First-principles data

## orthorhombic BaGeOF4 (Pbcm, No. 57), 300 K
r²SCAN results
κ_L ∥ a (within one 100 nm grain): 1.1 W m⁻¹ K⁻¹
κ_L ∥ b (within one 100 nm grain): 1.6 W m⁻¹ K⁻¹
single-grain lattice thermal conductivity κ_l (c axis, 100 nm grain): 3.3 W m⁻¹ K⁻¹

## HfNBr (Pmmn), at 600 K
r²SCAN+rVV10 results
κ_L ∥ a (within one 100 nm grain): 5.3 W m⁻¹ K⁻¹
κ_L ∥ b (within one 100 nm grain): 4.6 W m⁻¹ K⁻¹
single-grain lattice thermal conductivity κ_l (c axis, 100 nm grain): 0.33 W m⁻¹ K⁻¹

## monoclinic PdGeSe3 (C2/m, No. 12), 300 K
r²SCAN+rVV10 results
κ_L ∥ a (within one 100 nm grain): 0.69 W m⁻¹ K⁻¹
κ_L ∥ b (within one 100 nm grain): 13 W m⁻¹ K⁻¹
single-grain lattice thermal conductivity κ_l (c axis, 100 nm grain): 0.73 W m⁻¹ K⁻¹

## orthorhombic Ca2MnFeO5 (Pnma, No. 62), 300 K
r²SCAN+U results
κ_L ∥ a (within one 100 nm grain): 3.4 W m⁻¹ K⁻¹
κ_L ∥ b (within one 100 nm grain): 2.9 W m⁻¹ K⁻¹
single-grain lattice thermal conductivity κ_l (c axis, 100 nm grain): 3.5 W m⁻¹ K⁻¹

## tetragonal PtCrSbO6 (P42nm, No. 102), 300 K
r²SCAN+U results
κ_L ∥ a (within one 100 nm grain): 15 W m⁻¹ K⁻¹
κ_L ∥ b (within one 100 nm grain): 15 W m⁻¹ K⁻¹
single-grain lattice thermal conductivity κ_l (c axis, 100 nm grain): 18 W m⁻¹ K⁻¹

## monoclinic scandium sesquisulfide (C2/c, No. 15), 300 K
r²SCAN results
κ_L ∥ a (within one 100 nm grain): 2.9 W m⁻¹ K⁻¹
κ_L ∥ b (within one 100 nm grain): 3.2 W m⁻¹ K⁻¹
single-grain lattice thermal conductivity κ_l (c axis, 100 nm grain): 3.9 W m⁻¹ K⁻¹

## rhombohedral Sr3US6 (R-3c, No. 167), 600 K
r²SCAN+rVV10 results
κ_L ∥ a (within one 100 nm grain): 0.91 W m⁻¹ K⁻¹
κ_L ∥ b (within one 100 nm grain): 0.91 W m⁻¹ K⁻¹
single-grain lattice thermal conductivity κ_l (c axis, 100 nm grain): 0.64 W m⁻¹ K⁻¹

## Ca2TiO4 (Fddd), at 600 K
r²SCAN results
κ_L ∥ a (within one 100 nm grain): 2.0 W m⁻¹ K⁻¹
κ_L ∥ b (within one 100 nm grain): 2.7 W m⁻¹ K⁻¹
single-grain lattice thermal conductivity κ_l (c axis, 100 nm grain): 2.9 W m⁻¹ K⁻¹

## La8O8Te3Se (P4/mmm), at 600 K
r²SCAN results
κ_L ∥ a (within one 100 nm grain): 3.4 W m⁻¹ K⁻¹
κ_L ∥ b (within one 100 nm grain): 3.4 W m⁻¹ K⁻¹
single-grain lattice thermal conductivity κ_l (c axis, 100 nm grain): 0.92 W m⁻¹ K⁻¹

## rhombohedral rhodium sesquioxide (R-3c, No. 167), 600 K
r²SCAN results
κ_L ∥ a (within one 100 nm grain): 16 W m⁻¹ K⁻¹
κ_L ∥ b (within one 100 nm grain): 16 W m⁻¹ K⁻¹
single-grain lattice thermal conductivity κ_l (c axis, 100 nm grain): 15 W m⁻¹ K⁻¹

## tetragonal BaCdSbF (P4/nmm, No. 129), 300 K
r²SCAN+rVV10 results
κ_L ∥ a (within one 100 nm grain): 1.9 W m⁻¹ K⁻¹
κ_L ∥ b (within one 100 nm grain): 1.9 W m⁻¹ K⁻¹
single-grain lattice thermal conductivity κ_l (c axis, 100 nm grain): 1.1 W m⁻¹ K⁻¹

## Ba5Au2O8 (I4/mmm), at 300 K
r²SCAN results
κ_L ∥ a (within one 100 nm grain): 1.8 W m⁻¹ K⁻¹
κ_L ∥ b (within one 100 nm grain): 1.8 W m⁻¹ K⁻¹
single-grain lattice thermal conductivity κ_l (c axis, 100 nm grain): 2.2 W m⁻¹ K⁻¹

## tetragonal Zn4TeSe2S (I-42m, No. 121), 600 K
r²SCAN results
κ_L ∥ a (within one 100 nm grain): 3.1 W m⁻¹ K⁻¹
κ_L ∥ b (within one 100 nm grain): 3.1 W m⁻¹ K⁻¹
single-grain lattice thermal conductivity κ_l (c axis, 100 nm grain): 3.0 W m⁻¹ K⁻¹

## monoclinic Sn3GeS4 (Pm, No. 6), 300 K
r²SCAN+rVV10 results
κ_L ∥ a (within one 100 nm grain): 1.2 W m⁻¹ K⁻¹
κ_L ∥ b (within one 100 nm grain): 3.2 W m⁻¹ K⁻¹
single-grain lattice thermal conductivity κ_l (c axis, 100 nm grain): 0.75 W m⁻¹ K⁻¹

## triclinic Y6CrSi2S14 (P1, No. 1), 300 K
r²SCAN results
κ_L ∥ a (within one 100 nm grain): 1.3 W m⁻¹ K⁻¹
κ_L ∥ b (within one 100 nm grain): 1.2 W m⁻¹ K⁻¹
single-grain lattice thermal conductivity κ_l (c axis, 100 nm grain): 1.2 W m⁻¹ K⁻¹

## Ca2Mo3O8 (P63mc), at 600 K
r²SCAN+U results
κ_L ∥ a (within one 100 nm grain): 3.2 W m⁻¹ K⁻¹
κ_L ∥ b (within one 100 nm grain): 3.2 W m⁻¹ K⁻¹
single-grain lattice thermal conductivity κ_l (c axis, 100 nm grain): 1.8 W m⁻¹ K⁻¹

## trigonal MgZn4S5 (P3m1, No. 156), 300 K
r²SCAN results
κ_L ∥ a (within one 100 nm grain): 9.1 W m⁻¹ K⁻¹
κ_L ∥ b (within one 100 nm grain): 9.1 W m⁻¹ K⁻¹
single-grain lattice thermal conductivity κ_l (c axis, 100 nm grain): 3.7 W m⁻¹ K⁻¹

## orthorhombic Na3AlAs2 (Ibam, No. 72), 300 K
r²SCAN results
κ_L ∥ a (within one 100 nm grain): 0.96 W m⁻¹ K⁻¹
κ_L ∥ b (within one 100 nm grain): 0.92 W m⁻¹ K⁻¹
single-grain lattice thermal conductivity κ_l (c axis, 100 nm grain): 1.5 W m⁻¹ K⁻¹

## PaOBr3 (C2/m), at 300 K
r²SCAN+rVV10 results
κ_L ∥ a (within one 100 nm grain): 0.27 W m⁻¹ K⁻¹
κ_L ∥ b (within one 100 nm grain): 2.8 W m⁻¹ K⁻¹
single-grain lattice thermal conductivity κ_l (c axis, 100 nm grain): 0.28 W m⁻¹ K⁻¹

## orthorhombic Cs2LiMnO4 (Cmc21, No. 36), 300 K
r²SCAN+U results
κ_L ∥ a (within one 100 nm grain): 1.2 W m⁻¹ K⁻¹
κ_L ∥ b (within one 100 nm grain): 0.59 W m⁻¹ K⁻¹
single-grain lattice thermal conductivity κ_l (c axis, 100 nm grain): 0.89 W m⁻¹ K⁻¹

## orthorhombic Mg14ZnMnO16 (Pmmm, No. 47), 300 K
r²SCAN+U results
κ_L ∥ a (within one 100 nm grain): 12 W m⁻¹ K⁻¹
κ_L ∥ b (within one 100 nm grain): 10 W m⁻¹ K⁻¹
single-grain lattice thermal conductivity κ_l (c axis, 100 nm grain): 9.3 W m⁻¹ K⁻¹

## triclinic lithium ditungstate (P-1, No. 2), 300 K
r²SCAN results
κ_L ∥ a (within one 100 nm grain): 4.0 W m⁻¹ K⁻¹
κ_L ∥ b (within one 100 nm grain): 1.9 W m⁻¹ K⁻¹
single-grain lattice thermal conductivity κ_l (c axis, 100 nm grain): 2.6 W m⁻¹ K⁻¹

## monoclinic AgCr3O8 (C2/m, No. 12), 300 K
r²SCAN+U results
κ_L ∥ a (within one 100 nm grain): 2.2 W m⁻¹ K⁻¹
κ_L ∥ b (within one 100 nm grain): 3.3 W m⁻¹ K⁻¹
single-grain lattice thermal conductivity κ_l (c axis, 100 nm grain): 1.3 W m⁻¹ K⁻¹

## Ce4N2Se3 (C2/c), at 600 K
r²SCAN results
κ_L ∥ a (within one 100 nm grain): 0.90 W m⁻¹ K⁻¹
κ_L ∥ b (within one 100 nm grain): 1.1 W m⁻¹ K⁻¹
single-grain lattice thermal conductivity κ_l (c axis, 100 nm grain): 0.94 W m⁻¹ K⁻¹

## tetragonal Ag2MnSnTe4 (I-42m, No. 121), 300 K
r²SCAN+rVV10 results
κ_L ∥ a (within one 100 nm grain): 0.78 W m⁻¹ K⁻¹
κ_L ∥ b (within one 100 nm grain): 0.78 W m⁻¹ K⁻¹
single-grain lattice thermal conductivity κ_l (c axis, 100 nm grain): 0.61 W m⁻¹ K⁻¹

## rhombohedral LiCa3RuO6 (R-3c, No. 167), 300 K
r²SCAN results
κ_L ∥ a (within one 100 nm grain): 2.5 W m⁻¹ K⁻¹
κ_L ∥ b (within one 100 nm grain): 2.5 W m⁻¹ K⁻¹
single-grain lattice thermal conductivity κ_l (c axis, 100 nm grain): 3.2 W m⁻¹ K⁻¹

## hexagonal Gd3CuSnS7 (P63, No. 173), 600 K
r²SCAN results
κ_L ∥ a (within one 100 nm grain): 0.56 W m⁻¹ K⁻¹
κ_L ∥ b (within one 100 nm grain): 0.56 W m⁻¹ K⁻¹
single-grain lattice thermal conductivity κ_l (c axis, 100 nm grain): 0.67 W m⁻¹ K⁻¹

## triclinic MgMnV(PO4)2F2 (P-1, No. 2), 600 K
r²SCAN+U results
κ_L ∥ a (within one 100 nm grain): 2.4 W m⁻¹ K⁻¹
κ_L ∥ b (within one 100 nm grain): 3.6 W m⁻¹ K⁻¹
single-grain lattice thermal conductivity κ_l (c axis, 100 nm grain): 2.8 W m⁻¹ K⁻¹

## orthorhombic Sr2ThH8 (Immm, No. 71), 300 K
r²SCAN results
κ_L ∥ a (within one 100 nm grain): 8.9 W m⁻¹ K⁻¹
κ_L ∥ b (within one 100 nm grain): 5.4 W m⁻¹ K⁻¹
single-grain lattice thermal conductivity κ_l (c axis, 100 nm grain): 4.9 W m⁻¹ K⁻¹

## stannite copper manganese tin selenide, 300 K
r²SCAN results
κ_L ∥ a (within one 100 nm grain): 2.3 W m⁻¹ K⁻¹
κ_L ∥ b (within one 100 nm grain): 2.3 W m⁻¹ K⁻¹
single-grain lattice thermal conductivity κ_l (c axis, 100 nm grain): 2.0 W m⁻¹ K⁻¹

## orthorhombic BaLaCuTe3 (Pnma, No. 62), 300 K
r²SCAN+rVV10 results
κ_L ∥ a (within one 100 nm grain): 0.82 W m⁻¹ K⁻¹
κ_L ∥ b (within one 100 nm grain): 1.5 W m⁻¹ K⁻¹
single-grain lattice thermal conductivity κ_l (c axis, 100 nm grain): 0.56 W m⁻¹ K⁻¹

## hexagonal La3(TeO6)(BO3) (P63, No. 173), 300 K
r²SCAN results
κ_L ∥ a (within one 100 nm grain): 1.7 W m⁻¹ K⁻¹
κ_L ∥ b (within one 100 nm grain): 1.7 W m⁻¹ K⁻¹
single-grain lattice thermal conductivity κ_l (c axis, 100 nm grain): 2.4 W m⁻¹ K⁻¹